DFT results

DFT-r2SCAN predicts that cubic GeRh2 (space group Fm-3m, No. 225) has an unscreened plasma frequency of 7.47 eV, a root-mean-square Fermi velocity of 7.62 ×10⁵ m/s and a product of electrical resistivity ρ and carrier mean free path λ of 6.76 ×10⁻¹⁶ Ω m². PET-OMat-S+D3(BJ) (machine-learned potential) predicts that a 2D sheet of monoclinic S4Se2TiZr2 (space group Cm, No. 8) (2L) has an energy of cleavage of 0.46 J/m².